Simulation summary

Ba3SrTa2O9 (No. 194); r2SCAN; unit cell volume (30 atoms): 498.3 Å³
SrRhAl4Si2 (No. 123); LDA; cell volume V (Z = 1): 141.3 Å³